Calculated properties

Na2AcNpCl8 in P2/m was studied in r²SCAN+rVV10, where its cell volume per atom equals 26 A^3/atom.